First-principles data

FrTaCl6 (F-43m)
functional: HSEsol
unit cell volume: 1139 Å³
number of atoms in the cell: 32
volume per atom: 35.58 Å³

ScInGa3AlN6 (No. 8)
functional: GGA-PBEsol
cell volume (24 atoms): 295.5 Å³
volume per atom: 12.31 Å³